First-principles data

Formula	Symmetry	System	Theory	Remark	Result
orthorhombic V₂O₅	Pmmn	O monovacancy (v_O), site 4e at 0.25 0.1 0.49	r²SCAN+rVV10 with HSE06 band edges	further charges may be stable	spectral width of the emission at T = 300 K (h⁺ capture, initial q = +1) 0.59 eV
Ca₃Ag₂AuPSb₂	Amm2	-	GGA-PBEsol	-	ω_max(Γ) of the simulation cell 248.2 cm⁻¹
ZnMn₄S₈	F4̄3m	-	r²SCAN	metallic, and in good metals electrons carry most of the heat	Pugh ratio (K/G) 2.25; longitudinal acoustic velocity 5.22 km s⁻¹; S-wave velocity V_S 2.76 km s⁻¹; average elastic wave velocity v_m 3.08 km s⁻¹; T_Debye 346 K; lower limit of lattice thermal conductivity 0.85 W m⁻¹ K⁻¹
Re₆RuC	P6̄m2	-	r²SCAN	-	shear modulus 213 GPa; Young's modulus 542 GPa
CuInS₂(101) grown on RuAs₂(001)	-	-	r²SCAN+rVV10	-	work per unit area to separate the interface into two free surfaces 1.27 J m⁻²; shortest interfacial contact distance 2.27 Å; interface dipole potential 0.471 eV
Re(0001) bonded to CaCO₃(101̄4)	-	-	r²SCAN+rVV10	-	interfacial separation 2.34 Å
CsGa₃S₅	P2₁/c	at 300 K	r²SCAN+rVV10	-	phononic part of the thermal conductivity 0.98 W m⁻¹ K⁻¹; lattice thermal conductivity κ_pure of isotopically pure material 0.98 W m⁻¹ K⁻¹; lattice thermal conductivity at a crystallite size of 100 nm 0.75 W m⁻¹ K⁻¹; lattice thermal diffusivity α_L 0.68 mm²/s; ρc_v 1.43 MJ/(m³ K); heat-capacity-weighted phonon–phonon linewidth in per cent of frequency 1.9
Sr₂ScBiO₆	Fm3̄m	-	HSE	-	E_f -2.48 eV atom⁻¹
Nb₂Mo₄RuPt	Pmmm	-	GGA-PBEsol	-	θ_D from elastic constants 389.7 K
CaSc₃Ni₈	R3m	-	r²SCAN	-	bulk modulus B_0 140 GPa
orthorhombic GeS₂	Fdd2	S on the Ge site (S_Ge), site 16b at 0.12 0.11 0.27, in the growth that favours it most	r²SCAN+rVV10 with HSE06 band edges	further charges may be stable	E_form (E_F at midgap) 2.14 eV
ordered Hf₀.₅Zr₀.₅O₂	Pc	Ta–Ga complex (Ta_Hf–Ga_Hf), an ordered alloy	HSE	-	E(0/+1) - E_VBM 0.71 eV; E_CBM - E(0/+1) 4.87 eV; E(-1/0) - E_VBM 4.92 eV; E_CBM - E(-1/0) 0.66 eV; E(-2/-1) - E_VBM 5.12 eV; E_CBM - E(-2/-1) 0.46 eV
ordered Ba₀.₅Sr₀.₅TiO₃	Fm3̄m	-	GGA-PBEsol	-	volume 12.3 Å^3/atom
Ca₃Gd₄O₉	R3	In at the Ca position (In_Ca) (site 3 of 3), 1 in 6	GGA-PBEsol	-	unit-cell edge length a 5.803 Å; lattice parameter c 25.36 Å; average nearest-neighbor distance at the 3-coordinate dopant site 2.204 Å; relative change in volume per atom 0.438 %
CrNiB3	Cmcm	-	r²SCAN	-	net spin moment 0.00 Bohr magnetons per atom
Li2Sb	P-62c	121Sb Mössbauer spectrum	r²SCAN	-	⟨δ⟩ relative to InSb 0.49 mm/s
La3Co2Zn9	Immm	-	r²SCAN	-	3d orbital population per Zn atom (occupied states) 10; band center ε_3d − E_F of occupied Zn states -7.38 eV
Sc₂Mn₄Fe₃C₃	C2/c	-	r²SCAN	-	Sc 3d PDOS at E_F (states/eV/Sc atom) 0.34; Mn 3d PDOS at E_F (states/eV/Mn atom) 0.51; Fe 3d PDOS at E_F (states/eV/Fe atom) 0.59; C 2p PDOS at E_F (states/eV/C atom) 0.16
ScZrZn	P4/nmm	-	HSE	-	minimum optical phonon frequency ω_min at the Γ point (imaginary modes negative) 99.10 cm⁻¹
CuₓAg₁₋ₓGaSe₂ (x = 0.125)	I4̄2d	chemically disordered alloy	r²SCAN	-	volume 24.5 Å^3/atom
Ti₂Bi	I4/mmm	-	r²SCAN	-	net spin moment 0.00 Bohr magnetons per atom
Cu₂ZnSnSeS₃	P1	hole transport	HSE06 + spin-orbit coupling	-	Seebeck coefficient S at T = 600 K and doping concentration 1e+18 cm⁻³ 660 μV/K; Seebeck coefficient S at T = 600 K and doping concentration 1e+19 cm⁻³ 463 μV/K; Seebeck coefficient S at T = 600 K and doping concentration 1e+20 cm⁻³ 274 μV/K; Seebeck coefficient S at T = 600 K and doping concentration 1e+21 cm⁻³ 116 μV/K
CrSbSe₂	R3̄m	-	r²SCAN	-	4p orbital population per Se atom (occupied states) 4.6; band center ε_4p − E_F of occupied Se states -3.30 eV
C₅H₈N₂O	P1̄	-	r²SCAN+rVV10	-	2p orbital population per C atom (occupied states) 2.7; normalized first moment of the occupied C 2p projected density of states about the VBM -4.37 eV; 1s orbital population per H atom (occupied states) 0.7; normalized first moment of the occupied H 1s projected density of states about the VBM -5.49 eV; 2p orbital population per O atom (occupied states) 4.7; normalized first moment of the occupied O 2p projected density of states about the VBM -2.42 eV